Computed values

Within r2SCAN, trigonal Hf$_4$Ir$_2$Cu$_3$ (space group P$\bar{3}$m1) is found to have an unscreened plasma frequency of 3.54 eV, a root mean square (RMS) electron velocity on the Fermi surface of 4.00 ×10⁵ m/s, a product of electrical resistivity ρ and carrier mean free path λ of 16.5 ×10⁻¹⁶ Ω m², a smallest intraband plasma frequency of 2.71 eV, a plasma frequency along the direction where it is highest of 3.89 eV and an electrical resistivity times electron mean free path (ρ·λ) for transport along the best axis of 14.3 ×10⁻¹⁶ Ω m².
Within r2SCAN, orthorhombic LaAgIn$_2$ (space group Cmcm) is found to have an unscreened plasma frequency of 3.29 eV, a root mean square (RMS) electron velocity on the Fermi surface of 4.40 ×10⁵ m/s, a product of electrical resistivity ρ and carrier mean free path λ of 22.9 ×10⁻¹⁶ Ω m², a smallest intraband plasma frequency of 2.95 eV, a plasma frequency along the direction where it is highest of 3.63 eV and an electrical resistivity times electron mean free path (ρ·λ) for transport along the best axis of 18.8 ×10⁻¹⁶ Ω m².